First-principles data

CuPbOBr(10-2) slab in P21/m; rev-vdW-DF2 (remark: perhaps lowered by a distortion); surface energy: 0.2 J/m²
KCsI2 in P4/mmm; PBE; calculated band gap: 3.7 eV